* Pa4TcTe2Se (P2/m): r2SCAN+rVV10 ΔE_hull 59 meV per atom, cohesive energy Ec 6.00 eV per atom, Fermi-level density of states 1.33 per eV per atom, bare electronic specific heat coefficient γ 25.04 mJ/(mol K²), volumetric mass density 10.84 g/cc, SOC-corrected formation energy -0.801 eV per atom